According to PET-MAD-S 1.6 (machine-learned potential), ZrVN2 (space group P-6, No. 174) has a lowest optical phonon at the zone centre (negative if imaginary) of 202.9 cm⁻¹.

According to EAM (force field), Fe2Co3PtNi2 (space group Cmmm, No. 65) has a lowest optical phonon at the zone centre (negative if imaginary) of 85.65 cm⁻¹.